Simulation summary

Compound  Symmetry  Theory  Curie point [K]  Magnetic ordering temperature in the mean-field approximation [K]  Asymptotic Curie temperature [K]  Magnon bandwidth W [meV]
Ti$_{2}$Se$_{3}$ (titanium selenide)  No. 167  r2SCAN  680  854  854  633
K$_{2}$Ce$_{2}$MnSe$_{6}$ (potassium cerium manganese selenide)  No. 12  r²SCAN+rVV10  23  47  47  7.4